First-principles data

[r²SCAN] CeHfO4 (space group I41/a): magnetic moment = 0.00 μB per formula unit
[r²SCAN+U] HgFeVO4 (space group F-43m): magnetic moment = 0.00 μB per formula unit
[r²SCAN] Pr2Tb3Si4 (space group Pnma) (remark: 4f moments left out): magnetic moment = 1.34 μB per formula unit
[GGA-PBE] ZrTa2Si (space group I41/amd): magnetic moment = 0.00 μB per formula unit
[r²SCAN] Na2BN (space group Imm2): magnetic moment = 0.00 μB per formula unit
[GGA-PBE] TmAl2 (space group Fd-3m) (remark: 4f moments left out): magnetic moment = 0.00 μB per formula unit
[r²SCAN] double perovskite La2CoIrO6: magnetic moment = 4.0 μB per formula unit
[HSE] La4Ir2O9 (space group P321): magnetic moment = 0.00 μB per formula unit
[r²SCAN] Mg11Zn4CrS16 (space group I4/mmm) (remark: the magnetic order is undecided): magnetic moment = 3.74 μB per formula unit
[r²SCAN] Ba2MgMoO6 (space group Fm-3m): magnetic moment = 0.00 μB per formula unit
[r²SCAN] CoCu3Al (space group I4mm) (remark: another spin order may be lower): magnetic moment = 1.90 μB per formula unit
[r²SCAN] BaCa2MgSi2O8 (space group P-3): magnetic moment = 0.00 μB per formula unit
[r²SCAN+rVV10] HfAsS4 (space group Pm): magnetic moment = 0.00 μB per formula unit
[vdW-DF2] NbFe2Si (space group Fm-3m) (remark: other calculations of this phase find no net moment): magnetic moment = 0.99 μB per formula unit
[r²SCAN] rock-salt SrTe (space group Fm-3m): magnetic moment = 0.00 μB per formula unit
[r²SCAN] Ti8Al4C3O (space group P63/mmc): magnetic moment = 0.00 μB per formula unit
[r²SCAN+rVV10] Ba3Mn4Zn3As4Te4 (space group I-4m2): magnetic moment = 0.00 μB per formula unit
[DFT-LDA] Cr3CuZn4 (space group Im-3m): magnetic moment = 0.00 μB per formula unit
[r²SCAN] Ti2CuZn (space group Fm-3m): magnetic moment = 1.7 μB per formula unit
[r²SCAN+U] CuVO3F (space group P-1): magnetic moment = 0.00 μB per formula unit
[r²SCAN] ZnAl4As4Se (space group R3m): magnetic moment = 0.00 μB per formula unit
[r²SCAN] Nb3TcCo2 (space group Fmm2): magnetic moment = 0.00 μB per formula unit
[r²SCAN] Sc2Co2Al (space group Cmmm): magnetic moment = 1.68 μB per formula unit
[r²SCAN] Re3Co (space group P63/mmc): magnetic moment = 0.67 μB per formula unit
[r²SCAN] MnFeNi4Rh2 (space group P4/mmm): magnetic moment = 10.94 μB per formula unit
[r²SCAN+rVV10] K4Sr12Sn7Bi12 (space group P-43n): magnetic moment = 0.00 μB per formula unit
[HSE] MnAuF6 (space group R-3) (remark: another spin order may be lower): magnetic moment = 2.0 μB per formula unit
[r²SCAN] Mn2Au3Al (space group P4mm) (remark: another spin order may be lower): magnetic moment = 8.68 μB per formula unit
[HSE] Ag2ZnIn2S5 (space group Cm): magnetic moment = 0.00 μB per formula unit
[r²SCAN] Zr3FeRh2 (space group P4/mmm): magnetic moment = 1.20 μB per formula unit
[r²SCAN] TiRhIrIn (space group F-43m): magnetic moment = 0.83 μB per formula unit
[GGA-PBE] La2AlFeO6 (space group P4/mmm) (remark: another spin order may be lower): magnetic moment = 1.5 μB per formula unit